Calculated properties

Calculations on LiMn₂P₃O₁₀ [P2₁/m] with Boltzmann equation in r²SCAN+U yield an off-diagonal share of the phonon thermal conductivity at 300 K in an r2SCAN+U BTE calculation of 16.02 % and an average phonon linewidth-to-frequency ratio at 300 K from the Boltzmann transport equation with r2SCAN+U of 2.97 %. With Boltzmann equation in r²SCAN+U, we obtain for Ag2NiMnO4 [P2/m] an off-diagonal share of the phonon thermal conductivity at 300 K in an r2SCAN+U BTE calculation of 0.75 % and a r2SCAN+U average phonon linewidth-to-frequency ratio at 300 K of 0.9 %. Calculations on Fe₅(PO₄)₄ [P1̄] with Boltzmann equation in r²SCAN+U yield an off-diagonal share of the phonon thermal conductivity at 300 K in an r2SCAN+U BTE calculation of 21.55 % and an average phonon linewidth-to-frequency ratio at 300 K from the Boltzmann transport equation with r2SCAN+U of 3.78 %.